Computed values

C7H10N2O2 in No. 2 by r²SCAN+rVV10 shifted to the HSE06 gap => RI (long-wavelength limit) 1.70, high-frequency dielectric constant 2.89, 589 nm refractive index 1.74, long-wavelength birefringence 0.342, optical anisotropy Δn (589 nm) 0.398, Abbe number Vd 23
YV0.125Al0.875O3 in No. 62, disordered solid solution by r²SCAN+U => mean abs. μ_spin in V spheres 1.48 μ_B
Ca2LaNbO6 in No. 7, Vac_O, site 2a at 0.39 0.43 0.19 by r²SCAN with HSE06 band edges (remark: further charges may be stable) => unpaired electron number in the q = +2 state 0.00, unpaired electron number in the q = +1 state 1, unpaired electron number in the q = 0 state 0.00
Sr2NiPd3Ge4 in P-4m2 by DFT-r2SCAN => electric field gradient (EFG) Vzz at strontium nuclei 1.21 ×10²¹ V/m², Sr quadrupolar asymmetry parameter ηQ 0.15, abs(CQ) for Sr 8.91 MHz, highest-frequency Sr NQR line 1.48 MHz
Ca2Nd2O3N in R-3m by DFT-r2SCAN => ρ_calc 5.87 g/cm3, energy above the lowest-energy combination of other phases 23 meV atom⁻¹, total density of states (TDOS) at EF 0.11 per eV per atom
Cr4Se3S3 in R3 by r²SCAN and PBEsol+U => second-order elastic constant C11 136 GPa, second-order elastic constant C12 35.4 GPa, second-order elastic constant C13 38.7 GPa, second-order elastic constant C33 107 GPa, second-order elastic constant C44 54.5 GPa, second-order elastic constant C14 -2.3 GPa
Ag2SnSeS2 in Cmc21, N on S's site by r²SCAN+rVV10 with HSE06 band edges => zero-phonon line for hole capture in charge state -1 0.75 eV, relaxation energy E_rel (hole capture, initial charge -1) 0.22 eV, avg. phonon energy (h⁺ capture at q = -1) 26 meV, classical nonradiative hole-trapping barrier (defect charge -1 before capture) 0.33 eV, peak photon energy emitted if hole capture by the -1 charge state is radiative 0.54 eV, luminescence band width at 300 K for capture of a hole by the defect with charge -1 0.26 eV
Sr2ScAlSe5 in No. 36 by r²SCAN+rVV10 => conduction-band effective mass 0.63 m0
Hf6CO in P-31c by DFT-r2SCAN => calculated Eg 0.00 eV
TiVSb in No. 139 by DFT-r2SCAN => Re εr at 633 nm wavelength 0.71, imaginary dielectric function ε2(633 nm) 18
(001) WMo2O6 surface in No. 136, 12.1 Å film by DFT-r2SCAN => calculated Eg 0.00 eV
Im-3m Mo(110) on F-43m BAs(110) by r²SCAN+rVV10 with HSE06 band edges (remark: this method failed a lab check: a barrier's change between two metals on one substrate) => barrier height ΦBn 1.15 eV, barrier height ΦBp 0.61 eV
Fr2NaAmBr6 in No. 225 by r²SCAN+rVV10 => electric field gradient (EFG) Vzz at francium nuclei -0.60 ×10²¹ V/m², Fr quadrupolar asymmetry parameter ηQ 0.00, electric field gradient (EFG) Vzz at sodium nuclei -0.015 ×10²¹ V/m², Na quadrupolar asymmetry parameter ηQ 0.00, abs(CQ) for Na 0.037 MHz, highest-frequency Na NQR line 0.019 MHz
Mg30FeAlO32 in P4/mmm by DFT-HSE06 => max. abs. magnetic moment per Fe atom (within atomic spheres) 2.68 μ_B
TiVMoZn in No. 99 by DFT-r2SCAN => V/N 14.8 Å^3/atom
film of ZrSi(010) on Mn2Au(001) by r²SCAN+rVV10 => ideal work of separation 2.70 J/m2, smallest cross-interface atomic separation 2.28 Å, ΔΦ (film relative to the substrate) 0.52 eV